Crystal  Theory  Remark  Result
R-3m Sb(0001) on Cmcm Ta3N5(110)  r²SCAN+rVV10  this method failed a lab check: work of separation  W_sep 0.46 J/m2
Sc5Ge3(10-10)/TiGe2(111), coincidence cell 2  r²SCAN+rVV10  -  W_sep 2.70 J/m2; shortest interatomic distance across the interface 2.43 angstrom; contact potential difference Φ(Sc5Ge3) − Φ(TiGe2) -1.15 eV
BP(110)/cubic GaN(110)  r²SCAN+rVV10  -  W_sep 4.13 J/m2; shortest interatomic distance across the interface 1.58 angstrom; potential energy step across the interfacial dipole layer 1.38 eV
MgBe2N2(10-11)/BaSiO3(001)  r²SCAN+rVV10  -  W_sep 0.82 J/m2; shortest interatomic distance across the interface 1.66 angstrom; dipole potential step across the interface 1.59 eV